r²SCAN+rVV10 gives Li4Hg3Sb [I4/mmm] (remark: the crystal is unstable) an exothermicity of the reaction with Mg(s) of 1.63 eV per Mg atom.